Simulation summary

HSE06+SOC predicts that Sb2SnTe4 in R-3m has a hole effective mass along the heaviest direction of 0.30 m₀, a hole density-of-states effective mass of 0.085 m₀ and a valence band effective density of states Nv at room temperature of 6.2e+17 cm⁻³.